Within r2SCAN+rVV10, tetragonal MnGaAlSe4 [No. 82] (absolute temperature 600 K) is found to have a cubic-to-harmonic force ratio in percent at classical thermal displacements of 25, a percent 4-phonon contribution to τ⁻¹ of heat-carrying phonons of 15 and a Wigner coherence term as a percentage of total κ_L of 3.
Within r²SCAN, orthorhombic Ca3Pd2Sb2 [No. 57] is found to have a V_zz(Pd) of 20.2 ×10²¹ V/m², an electric field gradient asymmetry η at the palladium nucleus of 0.06, an absolute value of the nuclear quadrupole coupling constant of palladium of 322 MHz and a frequency of the uppermost Pd NQR line of 96.7 MHz.